{"formula": "Ti3NbC2", "sg": "R-3m, no. 166", "xc": "r²SCAN", "net magnetic moment μ [Bohr magnetons per atom]": 0.00}
{"formula": "V3Zn", "sg": "Pm-3n", "xc": "r²SCAN", "net magnetic moment μ [Bohr magnetons per atom]": 0.00}